r2SCAN+rVV10 predicts that the (001) face of N₂Pr₄Te₃ in Pnma (outermost layer Te, subsurface Pr, from the bulk band edges) (remark: 4f levels left out) has a surface electron affinity of 3.3 eV.
r2SCAN+SOC gives Co₂SbSc in Fm-3m a spin magnetisation of 0.39 T.
r2SCAN meta-GGA gives Ge₅SSe₃Te in R3m (R3m order with 14% unlike pairs) an energy relative to the R3m order with 29% unlike pairs of -0.440 meV/atom.
SevenNet-0 (machine-learned potential) predicts that CMoNTa in P3m1 (+1% biaxial strain in the (0001) plane) has an energy relative to the unstrained cell of 2.919 meV/atom and a mean in-plane stress, positive in tension of 4.236 GPa.